DFT results

r2SCAN meta-GGA run on HfTi4MoSi4 (P4/m) finished: unit-cell volume (Z = 1) = 153.5 Å³